Calculated properties

Formula; Space group; Functional; Result
K4BaI6; R-3c; r2SCAN+rVV10; cell volume V (hexagonal axes, 66 atoms) 2959 Å³
Zr5Ni2Au; P-4m2; SevenNet-0 (machine-learned potential); "cell volume V 149.8 Å³; number of formula units Z 1"
W2ZrTiN4; P3m1; PBEsol; "cell volume V (8 atoms) 81.78 Å³; volume per atom 10.22 Å³"
FeB5Si4; R3m; PBE; "cell volume V (hexagonal axes, 30 atoms) 341.4 Å³; volume per atom 11.38 Å³"
Mg4AgPd3Sb4; P-43m; PET-OMAD-S (machine-learned potential); cell volume V (12 atoms) 251.7 Å³
LiTaNb; Cmme; r2SCAN; "cell volume V 667.1 Å³; number of atoms in the cell 36"
Y6Al2O; Fm-3m; r2SCAN; cell volume V (36 atoms) 876.2 Å³
MgV2O4; I41/amd; r2SCAN; cell volume V (Z = 4) 293.4 Å³